Calculated properties

GdZnGe [P6_3/mmc, hexagonal] by r2SCAN meta-GGA -> volume of the unit cell (12 atoms) 247.3 Å³
ordered Sn0.5Ge0.5O2 [Cmmm, orthorhombic] by r²SCAN+rVV10 -> volume of the conventional unit cell (12 atoms) 127.2 Å³